DFT results

RbCuO2 [Cmcm], at 300 K by DFT-r2SCAN → 100 × F_cubic/F_harmonic at classical thermal displacements 17, percentage share of four-phonon interactions in the scattering of heat-conducting phonons 18, wave-like tunneling share of κL in percent 5
RhFeZnO4 [Imma, No. 74], 600 K by r²SCAN+U → 100 × F_cubic/F_harmonic at classical thermal displacements 23, percentage share of four-phonon interactions in the scattering of heat-conducting phonons 9, wave-like tunneling share of κL in percent 5